Simulation summary

optB86b-vdW predicts that tetragonal K3NaCu4Se4 (No. 99) has a total magnetic moment of 0.00 μB/formula unit.
DFT (r2SCAN) gives Sc2Nb3Si3 (P63/mcm) (remark: the magnetic order is undecided) a total magnetic moment of 1.1 μB/formula unit.
DFT (PBEsol) gives tetragonal IrCo5Ni (No. 107) (remark: another spin order may be lower) a total magnetic moment of 8.46 μB/formula unit.
optB88-vdW gives CrMoC2 (P4/mmm) (remark: another spin order may be lower) a total magnetic moment of 1.92 μB/formula unit.
DFT (r2SCAN) predicts that trigonal CuTi2SbO6 (No. 157) has a total magnetic moment of 0.00 μB/formula unit.
DFT (r2SCAN) predicts that tetragonal TlInSe2 (I4/mcm) has a total magnetic moment of 0.00 μB/formula unit.
r2SCAN+U predicts that rhombohedral cobalt hexafluorozirconate (No. 148) has a total magnetic moment of 0.00 μB/formula unit.
DFT (r2SCAN) predicts that V6Mn5Co (Immm) has a total magnetic moment of 1.33 μB/formula unit.
optB88-vdW predicts that spinel tricobalt tetraoxide (remark: in its own antiferromagnetic order) has a total magnetic moment of 0.00 μB/formula unit.
r2SCAN+D3 gives orthorhombic HfCl2 (hafnium dichloride) (No. 62) a total magnetic moment of 0.00 μB/formula unit.
DFT (r2SCAN) gives LiCoPdF6 (P-31c) a total magnetic moment of 2.00 μB/formula unit.
r2SCAN+U gives triclinic Cr2VO7 (No. 1) a total magnetic moment of 0.00 μB/formula unit.
DFT (r2SCAN) gives hexagonal BiF3 (bismuth fluoride) (No. 194) a total magnetic moment of 0.00 μB/formula unit.
r2SCAN+rVV10 predicts that monoclinic BaGdCl5 (No. 15) (remark: the magnetic order is undecided) has a total magnetic moment of 7.0 μB/formula unit.
DFT (r2SCAN) predicts that SrCdSe2 (P3m1) has a total magnetic moment of 0.00 μB/formula unit.
DFT (r2SCAN) predicts that Mn2Fe5Zn (I4/mmm) (remark: doubtful: it relaxed to a cell whose proportions differ from the given one's by over 8%; another spin order may be lower) has a total magnetic moment of 20.43 μB/formula unit.
r2SCANh predicts that monoclinic Cu16Zn7GeSi8S32 (No. 8) has a total magnetic moment of 0.00 μB/formula unit.
DFT (r2SCAN) gives monoclinic Rb2VMo3O12 (No. 5) (remark: another spin order may be lower) a total magnetic moment of 1.01 μB/formula unit.
r2SCAN+rVV10 predicts that anti-post-perovskite V3PN has a total magnetic moment of 0.00 μB/formula unit.
BLYP predicts that Ti2AlC MAX phase has a total magnetic moment of 0.00 μB/formula unit.
DFT (r2SCAN) gives β-silylpotassium a total magnetic moment of 0.00 μB/formula unit.
DFT-LDA gives tetragonal CeAgAs2 (No. 129) a total magnetic moment of 0.24 μB/formula unit.
DFT (r2SCAN) gives BeCO3 (Pna21) a total magnetic moment of 0.00 μB/formula unit.
hybrid DFT (HSE06) gives HfGa8C7 (R-3m) a total magnetic moment of 0.00 μB/formula unit.